Simulation summary

Compound & Space group & System & Theory & Fe IS vs. α-Fe [mm/s] & Quadrupole splitting ΔE$_{Q}$ of Fe [mm/s] & Iron electric field gradient (V$_{zz}$) [×10²¹ V/m²] & Asymmetry parameter of the electric field gradient at Fe \\
\hline
ScFeCoP$_{2}$ (scandium iron cobalt phosphide) & I$\bar{4}$m2, no. 119 & recoil-free γ-ray resonance absorption by iron-57 & r²SCAN & 0.21 & -0.26 & -1.55 & 0.00 \\